Simulation summary

| Formula | Symmetry | Theory | Result |
|---|---|---|---|
| BiPaV2O8 | I-4m2 | r2SCAN | magnetisation μ$_{0M}$ 0.14 T; spin polarization at the Fermi level 99 % |
| TiNi$_{5}$Pt$_{6}$ | C2/m | r2SCAN | magnetisation μ$_{0M}$ 0.39 T; spin polarization at the Fermi level -56 % |
| Y$_{12}$Co$_{6}$Pt | Im-3 | r2SCAN | magnetisation μ$_{0M}$ 0.003 T; spin polarization at the Fermi level 44 % |
| KMgPuCl$_{6}$ | P-31c | r2SCAN+U | magnetisation μ$_{0M}$ 0.21 T |
| CuNiMnSe$_{3}$ | P2$_{1}$/m | r2SCAN+rVV10 | magnetisation μ$_{0M}$ 0.25 T; spin polarization at the Fermi level 52 % |
| VCo$_{5}$ | Cmmm | r2SCAN | magnetisation μ$_{0M}$ 1.13 T; spin polarization at the Fermi level -65 % |
| BiCu$_{2}$Cl$_{6}$ | C2 | r2SCAN+U+rVV10 | magnetisation μ$_{0M}$ 0.053 T |
| TiFeZn | I4mm | r2SCAN | magnetisation μ$_{0M}$ 0.29 T; spin polarization at the Fermi level -56 % |
| Ba$_{2}$Bi$_{2}$CuMgF$_{14}$ | C2/c | r2SCAN+U | magnetisation μ$_{0M}$ 0.039 T |
| PuCl4 | P2/c | r2SCAN+rVV10 | magnetisation μ$_{0M}$ 0.31 T |
| MnRhO$_{4}$ | I4$_{1}$md | r2SCAN+U | magnetisation μ$_{0M}$ 0.39 T; spin polarization at the Fermi level 100 % |
| LaMnNiGe$_{2}$ | I-4m2 | r2SCAN | magnetisation μ$_{0M}$ 0.52 T; spin polarization at the Fermi level 12 % |
| KTl2UCl6 | C2/m | r2SCAN+U | magnetisation μ$_{0M}$ 0.10 T |
| Ba$_{2}$Yb(BO$_{3}$)$_{2}$Cl | P2$_{1}$/m | r2SCAN | magnetisation μ$_{0M}$ 0.062 T |
| Sr$_{6}$Ca$_{2}$CuCo$_{7}$O$_{24}$ | P1 | r2SCAN+U | magnetisation μ$_{0M}$ 0.49 T; spin polarization at the Fermi level -6 % |
| NbWFe4 | F-43m | r2SCAN | magnetisation μ$_{0M}$ 1.43 T; spin polarization at the Fermi level 1 % |